Simulation summary

formula	space group	theory	sizes of spin moments (with spin-orbit coupling, Ir) [μB]	sizes of spin moments (with spin-orbit coupling, Pd) [μB]	sizes of spin moments (with spin-orbit coupling, Pt) [μB]	net spin moment (with spin-orbit coupling) [μB per formula unit]
tetragonal Pt₄Pd₄Ir	#139	r2SCAN	0.32	0.15	0.14	1.44